Calculated properties

Calculations on SnCdGe2As4 in P1 with PBEsol yield a unit cell volume (24 atoms) of 597.2 Å³ and a volume per atom of 24.88 Å³.
With r2SCAN, we obtain for MgB2H8 in P42nm a unit cell volume of 186.0 Å³ and a number of atoms in the cell of 22.
Calculations on hcp Nb in #194 with MS-B86bl yield a cell volume V (2 atoms) of 36.74 Å³.
With r²SCAN+U, we obtain for Na₃Fe(BO₃)₂ in #14 a cell volume V of 515.0 Å³ and a number of formula units Z of 4.
With GFN1-xTB (tight binding), we obtain for Al₄PAs₂Sb in #25 a unit cell volume of 178.6 Å³, a number of formula units Z of 1 and a volume per atom of 22.33 Å³.
Calculations on La₆Sb₅S in #12 with r²SCAN+rVV10 yield a conventional cell volume (Z = 2) of 797.0 Å³ and a volume per atom of 33.21 Å³.
Calculations on PbMg₃Se₂Te₂ in #38 with r2SCAN yield a unit cell volume (16 atoms) of 501.4 Å³.
Calculations on MgBe₃O₄ in #8 with PBE yield a volume of the unit cell of 132.4 Å³ and a number of atoms in the cell of 16.
With LDA, we obtain for AuPd₅Sn₆ in #164 a cell volume of 236.1 Å³ and a number of formula units Z of 1.
Calculations on Fe₃O₄F in #9 with r²SCAN+U yield a unit cell volume of 342.7 Å³ and a number of atoms in the cell of 32.
Calculations on LaBiScAlO₆ in #85 with MACE-MPA-0 (machine-learned potential) yield a volume of the conventional unit cell (Z = 2) of 245.0 Å³ and a volume per atom of 12.25 Å³.
With PBEsol, we obtain for CaMg₂ in #191 a unit-cell volume of 84.31 Å³ and a number of formula units Z of 1.
Calculations on Y2GaSi2 in Immm with r²SCAN+D3(BJ) yield a volume of the conventional unit cell (10 atoms) of 200.9 Å³.
With r²SCAN+rVV10, we obtain for Cr₂VO₈ in #12 a cell volume of 279.2 Å³, a number of formula units Z of 2 and a volume per atom of 12.69 Å³.
With r2SCAN, we obtain for RbTlZrCl₆ in #216 a conventional cell volume (36 atoms) of 1042 Å³ and a volume per atom of 28.94 Å³.
Calculations on TlFeO₃ in #167 with PBE yield a conventional cell volume (hexagonal axes) of 340.5 Å³ and a number of atoms in the cell of 30.